Calculated properties

DFT-r2SCAN gives CN₃Nb₄ (space group Fmm2) an average distance from C to its 6 nearest neighbors of 2.235 angstrom.